Crystal  Space group  System  Method  Result  measured
Rb3BN2  R-3c  gap: HSE06, wavelength: 589, thickness: 500  r2SCAN with independent particles and HSE06's gap  electronic permittivity by independent particles 3.39  -
alpha-PbO2-type tin dioxide  -  gap: HSE06, wavelength: 589, thickness: 500  r2SCAN with independent particles and HSE06's gap  electronic permittivity by independent particles 3.83  SnO2 (rutile, P42/mnm): electronic permittivity 4 (directional average)
Ge2As2Te5  P-3m1  -  r2SCAN+rVV10 with independent particles and r2SCAN+rVV10's gap  electronic permittivity by independent particles 73.14; spread of the onset of absorption between polarisations 0.04 eV  -
WSb2O6  Fmm2  gap: HSE06, wavelength: 589, thickness: 500  r2SCAN+D4 with independent particles and HSE06's gap  electronic permittivity by independent particles 5.04  -
AuCsBrCl2  I4/mmm  -  r2SCAN+rVV10 with independent particles and HSE06's gap  electronic permittivity by independent particles 7.77; spread of the onset of absorption between polarisations 0.72 eV; absorption coefficient at 589 nm 50.70 per μm  -
NbLaN2S  P4mm  gap: HSE06, wavelength: 589, thickness: 500  PBE with independent particles and HSE06's gap  electronic permittivity by independent particles 9.66  -
HgIn2S2 (mercury indium sulfide)  P-3m1  -  r2SCAN+rVV10 with independent particles and HSE06's gap  electronic permittivity by independent particles 7.49; spread of the onset of absorption between polarisations 0.50 eV; limiting solar efficiency of a film 500 nm thick 20.7 %; absorption coefficient at 589 nm 4.94 per μm  -
HfGeTe4  Pmn2_1  -  r2SCAN+rVV10 with independent particles and r2SCAN+rVV10's gap  electronic permittivity by independent particles 13.11; spread of the onset of absorption between polarisations 0.28 eV  -
Li2BAsO4  Cc  gap: HSE06, wavelength: 589, thickness: 500  r2SCAN with independent particles and HSE06's gap  electronic permittivity by independent particles 2.59  -
ZnMg2BN3  Pmmm  -  r2SCAN+rVV10 with independent particles and HSE06's gap  electronic permittivity by independent particles 3.99; spread of the onset of absorption between polarisations 1.38 eV; limiting solar efficiency of a film 500 nm thick 4.0 %; absorption coefficient at 589 nm 0.00 per μm  -
barium arsenate  R-3m  gap: HSE06, wavelength: 589, thickness: 500  r2SCAN with independent particles and HSE06's gap  electronic permittivity by independent particles 3.22  -
chromium(II) chloride  P4_2/mnm  gap: HSE06, wavelength: 589, thickness: 500  r2SCAN+rVV10 with independent particles and HSE06's gap  electronic permittivity by independent particles 3.62  -
CaSn(AsO4)2  C2/m  -  r2SCAN with independent particles and HSE06's gap  electronic permittivity by independent particles 3.07; Abbe number 45.8; spread of the onset of absorption between polarisations 1.02 eV; absorption coefficient at 589 nm 0.00 per μm  -
ScOBr  Pmmn  -  r2SCAN with independent particles and HSE06's gap  electronic permittivity by independent particles 3.63; Abbe number 30.3; spread of the onset of absorption between polarisations 0.28 eV; absorption coefficient at 589 nm 0.00 per μm  -
KCu2VS4  Ama2  -  an independent-particle absorption spectrum (r2SCAN+rVV10, shifted to HSE06's gap)  electronic permittivity by independent particles 6.37; long-wave birefringence by independent particles 0.143; long-wave refractive index by independent particles 2.52; spread of the onset of absorption between polarisations 0.07 eV; theoretical height of the onset of absorption above the band gap 0.10 eV  -
Ca2MgP2 (calcium magnesium phosphide)  Pnma  gap: HSE06, wavelength: 589, thickness: 500  r2SCAN with independent particles and HSE06's gap  electronic permittivity by independent particles 7.10  -